Simulation summary

r2SCAN+rVV10 run on SrIrAs in P213 finished: unit cell volume = 276.5 Å³, number of atoms in the cell = 12
PBEsol run on NbZrHf₂O₈ in Cmmm finished: cell volume V (Z = 2) = 295.1 Å³
r2SCAN+rVV10 run on Cs2BaSrBi2 in Pmn21 finished: volume of the conventional unit cell = 569.2 Å³, number of formula units Z = 2
r2SCAN run on Al₂TaMg in P4/mmm finished: volume of the unit cell = 70.20 Å³, number of formula units Z = 1
EAM (force field) run on Ni₇PdPtCo₃ in Fmmm finished: volume of the unit cell (Z = 8) = 1105 Å³, volume per atom = 11.51 Å³
LDA run on cubic TaPb₂ScO₆ in Fm-3m finished: cell volume V (40 atoms) = 518.3 Å³
PBE+D3(BJ)+SOC run on bromargyrite (AgBr) finished: cell volume V (8 atoms) = 187.9 Å³
EAM (force field) run on AlCu₄Ag₂ in R3m finished: volume of the unit cell (hexagonal axes, Z = 3) = 302.0 Å³
PET-OMat-S (machine-learned potential) run on FeCo4Pd3Pt2 in Pmmm finished: unit-cell volume (10 atoms) = 134.7 Å³, volume per atom = 13.47 Å³
PBE run on Ta₂S₅ in P2/m finished: volume of the unit cell = 173.4 Å³, number of atoms in the cell = 7, volume per atom = 24.77 Å³
PET-OMAD-S (machine-learned potential) run on NbTaC₂ in Pmm2 finished: volume of the conventional unit cell = 45.29 Å³, number of formula units Z = 1, volume per atom = 11.32 Å³
r2SCAN+U run on LiVHP₂O₈ in Pc finished: conventional cell volume = 269.9 Å³, number of atoms in the cell = 26, volume per atom = 10.38 Å³